Simulation summary

Crystal; Method; Result
Mn2Au (110) (I4/mmm)/NbAs (001) (I41md) interface, lattice match 2; r²SCAN+rVV10; shortest distance across 2.69 Å
I41md TaP(001) on Pm-3m Ti3InN(100); r²SCAN+rVV10; shortest distance across 2.21 Å
I41/amd ScVO4(101) on Fd-3m Si(111), fit 2; r²SCAN+rVV10; shortest distance across 1.72 Å
Fm-3m Co2MnSi(110) on P-4m2 InGaP2(100) [zincblende (110)]; r²SCAN+rVV10; "shortest distance across 2.19 Å; interface dipole 0.31 eV"
LaRh (111) (Cmcm)/Ba2ZrO4 (001) (I4/mmm) interface, lattice match 2; r²SCAN+rVV10; "shortest distance across 2.39 Å; interface dipole 1.90 eV"
Ta2N (0001) (P-31m)/4H SiC (10-10) interface, lattice match 2; r²SCAN+rVV10; "shortest distance across 2.11 Å; interface dipole 0.367 eV"
BaWO4 (001) (I41/a)/Cu3TaS4 (100) (P-43m) interface; r²SCAN+rVV10; shortest distance across 2.01 Å
W (100) (Im-3m)/HfO2 (001) (P42/nmc) interface; r²SCAN+rVV10; "shortest distance across 2.00 Å; interface dipole -0.329 eV"
AlTi4N3 (0001) (P63/mmc)/AlP (111)A (F-43m) interface; r²SCAN+rVV10; "shortest distance across 2.48 Å; interface dipole 1.12 eV"
Ta (110) (Im-3m)/Pb2O3 (100) (P21/c) interface; r²SCAN+rVV10; "shortest distance across 1.99 Å; interface dipole 0.21 eV"
Im-3m Mo(110) on I4/mmm Sm2O2Te(103); r²SCAN+rVV10; "shortest distance across 2.07 Å; interface dipole 1.64 eV"
Mo2B (001) (I4/mcm)/CuSbS2 (001) (Pnma) interface; r²SCAN+rVV10; "shortest distance across 2.38 Å; interface dipole -0.01 eV"
Mg (0001) (P63/mmc)/AlInP2 (112) (P-4m2) [zincblende (110)] interface; r²SCAN+rVV10; "shortest distance across 2.57 Å; interface dipole -0.672 eV"
SiO2 (01-11) (P3221)/PbS (110) (Fm-3m) interface; r²SCAN+rVV10; shortest distance across 2.11 Å
Co (111) (Fm-3m)/MgO (100) (Fm-3m) interface; r²SCAN+rVV10; "shortest distance across 2.35 Å; interface dipole 1.89 eV"
TiN (100) (Fm-3m)/BaZrO3 (100) (Pm-3m) interface; r²SCAN+rVV10; "shortest distance across 2.16 Å; interface dipole 0.604 eV"
Ir (100) (Fm-3m)/InAs (100) (F-43m) interface; r²SCAN+rVV10; "shortest distance across 2.47 Å; interface dipole 0.00965 eV"
MgCu2 (100) (Fd-3m)/ZnAs2 (100) (P21/c) interface; r²SCAN+rVV10; "shortest distance across 2.33 Å; interface dipole -0.47 eV"
B13C2 (01-12) (R-3m)/GaN (11-20) (P63mc) interface; r²SCAN+rVV10; "shortest distance across 1.52 Å; interface dipole 0.39 eV"
TiW (100) (Fd-3m) [bcc (100)]/Lu2SiO5 (10-1) (C2/c) interface; r²SCAN+rVV10; "shortest distance across 1.97 Å; interface dipole 0.336 eV"
Ti5Si3 (10-10) (P63/mcm)/Bi12SiO20 (110) (I23) interface; r²SCAN+rVV10; "shortest distance across 1.90 Å; interface dipole -0.92 eV"
MgGeP2 (100) (I-42d)/MgSiAs2 (100) (I-42d) interface, lattice match 2; r²SCAN+rVV10; shortest distance across 2.34 Å
Zr3O (0001) (R-3c)/MgBr2 (0001) (P-3m1) interface; r²SCAN+rVV10; "shortest distance across 3.26 Å; interface dipole 1.23 eV"
Pm-3m NdHg(110) on I41/amd HfSiO4(101); r²SCAN+rVV10; "shortest distance across 2.47 Å; interface dipole 1.07 eV"
NiMnSb (111) (F-43m)/MoS2 (0001) (R3m) interface; r²SCAN+rVV10; "shortest distance across 2.34 Å; interface dipole -1.35 eV"
Ag (110) (Fm-3m)/CdS (110) (F-43m) interface; r²SCAN+rVV10; "shortest distance across 2.52 Å; interface dipole -0.91 eV"
TiN (100) (Fm-3m)/Rb2O (100) (Fm-3m) interface; r²SCAN+rVV10; "shortest distance across 3.39 Å; interface dipole 1.35 eV"
Au (111) (Fm-3m)/BaPdS2 (010) (Cmcm) interface, lattice match 3; r²SCAN+rVV10; "shortest distance across 2.60 Å; interface dipole 2.05 eV"
Fm-3m ThP(100) on P-62m TaN(11-20); r²SCAN+rVV10; shortest distance across 2.51 Å
La (0001) (P63/mmc)/MgCl2 (0001) (P-3m1) interface; r²SCAN+rVV10; "shortest distance across 3.42 Å; interface dipole 1.17 eV"
HfIr3 (111) (Pm-3m)/BaSb2O6 (11-20) (P-31m) interface; r²SCAN+rVV10; "shortest distance across 1.99 Å; interface dipole 0.229 eV"
Ir (100) (Fm-3m)/NbAs (001) (I41md) interface; r²SCAN+rVV10; shortest distance across 2.43 Å